With MACE-MPA-0 (machine-learned potential), we obtain for GaScO3 (space group R3m, No. 160) (remark: without LO-TO splitting) a highest phonon wavenumber at q = 0 (without LO–TO splitting) of 660 cm⁻¹. Calculations on V3Sb2S6 (space group P63/mcm) with r2SCAN yield a mean Bader atomic volume of antimony of 32.4 Å³, a mean Bader atomic volume of vanadium of 9.1 Å³ and a mean Bader atomic volume of sulfur of 21.7 Å³. Calculations on SrAu4Zn2 (space group I4/mmm) with r2SCAN yield a DOS at the Fermi level (SOC included) of 0.25 per eV per atom. Calculations on C6H12O14P2Zn (space group P-1, No. 2) with r2SCAN+rVV10 yield a number of electrons in occupied 3d states per Zn atom of 10, an occupied Zn 3d band center relative to the valence band maximum of -3.64 eV, a number of electrons in occupied 1s states per H atom of 0.5, an occupied H 1s band center relative to the valence band maximum of -6.72 eV, a number of electrons in occupied 2p states per C atom of 2.5 and an occupied C 2p band center relative to the valence band maximum of -4.76 eV. In the lab, Gd2Mo3O12 (Pba2) shows a static permittivity of 10 (298 K, constant stress). Calculations on gadolinium molybdate (space group P-421m, No. 113) with r2SCAN and HSE06 yield a static ε_r of 8.4. Calculations on a C substitutional on N (C_N) in Ba3P6O6N8 (space group P-3, No. 147) (Wyckoff 2d, x = 1/3, y = 2/3, z = 0.57) with r2SCAN with HSE06 band edges (remark: further charges may be stable) yield a number of unpaired electrons in the 0 charge state of 1 and a number of unpaired electrons in the -1 charge state of 0.00. With PBEsol, we obtain for ordered AlP0.5As0.5 (space group P3m1, No. 156) (-1.5% [0001] uniaxial strain) a softest optical mode frequency at q = 0 (negative if unstable) of 79.50 cm⁻¹, a relative permittivity ε_r (electronic contribution, averaged over directions) of 8.900 and a mean long-wavelength refractive index of 2.983. Measurements on BaF2 (Fm-3m) find a formation enthalpy of -287 kcal/mol (fluorite type, 298 K). Calculations on cubic BaF2 (space group Fm-3m) with LDA yield a ΔH_f of -4.12 eV atom⁻¹. Calculations on Pm-3m SmRh(110) on Fm-3m NiO(100) with r2SCAN+rVV10 yield a minimum interfacial distance of 2.29 Å and an interface dipole of -0.39 eV. With r2SCAN+U+rVV10 and HSE06, we obtain for CsTi2Cl7 (space group P2/c, No. 13) a frequency of the strongest IR mode of 369 cm⁻¹, an integrated intensity of the strongest infrared absorption band of 711 km/mol, a total infrared absorption intensity of 2251 km/mol and a largest ω_LO among the polar modes of 427 cm⁻¹. Calculations on Li3LuBi2 (space group P-3m1, No. 164) with PBEsol yield a density ρ of 7.940 g/cm^3, a mean distance to the closest neighbouring atom of 2.830 Å, a lattice constant a of 4.576 Å, a unit-cell edge length c of 7.078 Å and a Lu-site bond length averaged over the 14 nearest neighbours of 3.398 Å. Calculations on KFeZrSe3 (space group P21/m) with r2SCAN+rVV10 shifted to the HSE06 gap yield a calculated excess of the optical onset over the energy gap of 0.03 eV, a photon energy at which the direct absorption coefficient reaches 10 μm⁻¹ of 1.94 eV, a direct optical absorption coefficient α at λ = 589 nm of 15 per μm and an ideal solar cell efficiency for a 0.5 μm thick absorber with direct absorption only of 26.0 %. With HSE06, we obtain for HgSc2Se2Te2 (space group C2, No. 5) a calculated smallest direct gap of 2.071 eV. With r2SCAN+rVV10, we obtain for CsAuSe2 (space group Cmcm, No. 63) a distance to the convex hull of 65 meV/atom, a cohesion energy of 3.15 eV atom⁻¹, a density ρ of 5.00 g/cm^3 and a formation enthalpy with spin-orbit coupling of -0.657 eV atom⁻¹. Calculations on Fe3Co3Si2 (space group Pmmm) with r2SCAN yield a C44 of 162 GPa, a C55 of 166 GPa and a C66 of 84.6 GPa. With r2SCAN, we obtain for CaGe3 (space group R-3m, No. 166) a spectral extent of optical hyperbolicity of 0.00 eV and a mean interband ε″ (800–2500 nm) of 60.